Calculated properties

monoclinic Al$_{12}$Co$_2$Ni in C2/m
functional: PET-OMat-S (machine-learned potential)
unit cell volume: 454.2 Å³
number of formula units Z: 2

tetragonal SbOCl in P4/nmm
functional: HSE06+D3
unit cell volume (6 atoms): 107.8 Å³

monoclinic ordered Na$_{0.5}$Li$_{0.5}$NiO$_2$ in P2/m
functional: GGA-PBE
unit cell volume: 75.25 Å³
number of atoms in the cell: 8
volume per atom: 9.406 Å³

tetragonal ordered Al$_2$CS$_{0.5}$Se$_{0.5}$ in I-4
functional: PET-OMat-S+D3(BJ) (machine-learned potential)
unit cell volume (16 atoms): 251.0 Å³